Computed values

- monoclinic Ca2CrHfO6 (space group P21/c, No. 14): r2SCAN+U effective density of valence states at 300 K 6.5e+20 per cm³, distance to the next valence band of its spin 0.00 eV, distance to the valence top of the other spin 0.78 eV
- triclinic C7H6CuMo2N4O7 (space group P-1, No. 2): r2SCAN+rVV10 effective density of valence states at 300 K 1.6e+21 per cm³, distance to the next valence band of its spin 0.26 eV